DFT results

HfGe2N4 (space group #164) | r2SCAN meta-GGA | unit cell volume 84.91 Å³ | number of formula units Z 1
TiPbO2Se (space group #99) | GGA-PBEsol | unit cell volume 87.09 Å³ | number of formula units Z 1
CrV2P6 (space group #191) | TM | unit cell volume 110.6 Å³ | number of formula units Z 1
Na2BeGeO4 (space group Pc) | r2SCAN meta-GGA | unit cell volume (16 atoms) 180.6 Å³
Al3P2As (space group #156) | DFT-LDA | unit cell volume 125.0 Å³ | number of atoms in the cell 6 | volume per atom 20.83 Å³
In3ZnCa4 (space group #123) | r2SCAN meta-GGA | unit cell volume (Z = 1) 218.5 Å³
CdPtVLi (space group #216) | r2SCAN meta-GGA | unit cell volume 239.2 Å³ | number of atoms in the cell 16
Co2BiBP2O10 (space group #11) | r²SCAN+U | unit cell volume 349.8 Å³ | number of atoms in the cell 32 | volume per atom 10.93 Å³